Within HISS, Pt2MoW (Pmmm, orthorhombic) is found to have a volume of the unit cell of 59.61 Å³ and a number of atoms in the cell of 4.
Within PET-MAD-S 1.6 (machine-learned potential), TaW2MoN4 (Amm2) is found to have a unit cell volume of 164.7 Å³ and a number of atoms in the cell of 16.
Ca(NH2SO3)2·4H2O (C2/c, monoclinic) was studied in r2SCAN+rVV10, where its volume of the conventional unit cell (Z = 4) equals 973.1 Å³.
Within r²SCAN, Mg2SiAl2 (P2/m, monoclinic) is found to have a conventional cell volume of 89.11 Å³ and a number of formula units Z of 1.
Fe2SrAs2 (I4/mmm, tetragonal) was studied in PBE+D3, where its volume of the unit cell (10 atoms) equals 179.9 Å³ and its volume per atom equals 17.99 Å³.
Ca3Ir2Al2 (Pbcm) was studied in r²SCAN, where its unit cell volume (28 atoms) equals 629.7 Å³.
Al4AsP3 (Pmn21, orthorhombic) was studied in r²SCAN, where its unit cell volume equals 337.9 Å³, its number of formula units Z equals 2 and its volume per atom equals 21.12 Å³.
Within r²SCAN, InY6Se3S2 (C2/m, monoclinic) is found to have a unit cell volume (24 atoms) of 577.4 Å³ and a volume per atom of 24.06 Å³.